Simulation summary

Nb2IrB2 in P4/mbm, no. 127 by r2SCAN → reflectance (λ = 450 nm) 49 %, reflectance (λ = 550 nm) 50 %, reflectance (λ = 633 nm) 50 %, reflectance (λ = 650 nm) 51 %